Calculated properties

| formula | space group | method | remark | result |
|---|---|---|---|---|
| amorphous Si-B-Ti-Al-O (cation ratio Si:B:Ti:Al = 46:31:14:9) | - | r2SCAN+rVV10 | a learned potential made the glass | ρ 2.347 g/cc; E-modulus 56.253 GPa; average cation coordination 3.806; mean bond length 1.607 Å; formation energy E$_{f}$ -2.888 eV/atom |
| PbCaS$_{2}$ | R$\bar{3}$m | r2SCAN | - | mass density 5.165 g/cc; average nearest-neighbor distance 2.894 Å; length of lattice vector a 4.118 Å; c-axis lattice parameter 20.46 Å; mean Ca-site bond distance (CN = 6) 2.862 Å |
| BiCu(CO3)2 | P212121 | r2SCAN+rVV10 | - | mass density 4.88 g/cc; E$_{hull}$ (compound itself excluded from the hull) 61 meV per atom; cohesive energy (E$_{coh}$) 5.18 eV/atom |
| CrB2O4 | C2/c | r2SCAN+U | elastically unstable | mass density 3.92 g/cc |
| amorphous Si$_{0.89}$Al$_{0.11}$O$_{0.205}$N$_{1.16}$ | - | r2SCAN+rVV10 | a learned potential made the glass | ρ 2.995 g/cc; E-modulus 228.930 GPa; average cation coordination 4.031; mean bond length 1.747 Å; formation energy E$_{f}$ -1.327 eV/atom |
| amorphous Ge$_{17}$Te$_{28}$Se$_{55}$ | - | r2SCAN+rVV10 | a learned potential made the glass | ρ 4.66 g/cc |
| La2PrInSbAs2 | P4/nmm | r2SCAN | - | mass density 6.28 g/cc; electronic DOS g(E$_{F}$) 0.21 per eV per atom |
| SbB$_{3}$O$_{6}$ | Cmc2$_{1}$ | r2SCAN | - | mass density 3.21 g/cc; E$_{hull}$ (compound itself excluded from the hull) 42 meV per atom; cohesive energy (E$_{coh}$) 6.06 eV/atom |
| chinleite-(Nd) (NaNd(SO$_{4}$)$_{2}$·H$_{2}$O) | - | r2SCAN | - | mass density 3.46 g/cc |
| amorphous (Ta$_{2}$O$_{5}$)$_{0.667}$(GeO$_{2}$)$_{0.333}$ | - | r2SCAN+rVV10 | a learned potential made the glass | ρ 6.90 g/cc |
| Mg2Cd3S4Se | Imm2 | HSE06 | - | mass density 3.938 g/cc; average nearest-neighbor distance 2.507 Å; length of lattice vector a 4.142 Å; lattice constant b 4.149 Å; c-axis lattice parameter 29.11 Å; mean Cd-site bond distance (CN = 4) 2.566 Å |
| RuIr6Ag3 | P3m1 | r2SCAN | - | mass density 17.51 g/cc; average nearest-neighbor distance 2.680 Å; length of lattice vector a 2.745 Å; c-axis lattice parameter 22.94 Å; mean Ir-site bond distance (CN = 12) 2.747 Å |
| amorphous Ge$_{36}$Si$_{27}$Te$_{37}$ | - | r2SCAN+rVV10 | a learned potential made the glass | ρ 4.76 g/cc |
| Mn2FeMoO6 | P1, no. 1 | r2SCAN+U | - | mass density 5.38 g/cc; E$_{hull}$ (compound itself excluded from the hull) 68 meV per atom |
| amorphous Fe$_{70}$W$_{6}$B$_{24}$ | - | r2SCAN | a learned potential made the glass | ρ 8.31 g/cc |
| TaMn | Pm$\bar{3}$m | r2SCAN | - | mass density 13.87 g/cc; E$_{hull}$ (compound itself excluded from the hull) -50 meV per atom; cohesive energy (E$_{coh}$) 5.72 eV/atom; electronic DOS g(E$_{F}$) 0.22 per eV per atom |